Crystal  Space group  Case  Method  Result
tetragonal La2Ag2O2TeS  P4mm  -  hybrid DFT (HSE06)  high-frequency relative permittivity 6.46; RI 2.54; double refraction 0.081; sub-gap reflectivity R 0.189; electronic polarisability 25.4 Å³ per formula unit
cubic LaCd(100) grown on cubic TiN(100)  -  -  r2SCAN+rVV10  interfacial work of separation 1.71 J m-2; shortest nearest-neighbour distance across the interface 2.54 Å; work function of LaCd minus that of TiN 0.224 eV
Mg2SiSe4  I-4  (112) surface  r2SCAN+rVV10  surface formation energy 0.63 J m-2
monoclinic Eu3Ga2  C2/c  -  DFT (r2SCAN)  mean Bader effective charge QB of Eu 1.01 e; mean Bader effective charge QB of Ga -1.51 e